Calculated properties

Calculations on HfMoSe₈Sn₂ (C2/m, no. 12) ((010)-plane biaxial strain: -2.25%) with r2SCAN+rVV10 yield a maximum distance from Mo to its first-shell neighbors of 2.593 Å and a relative change in the (010) interplanar spacing of 1.141 %.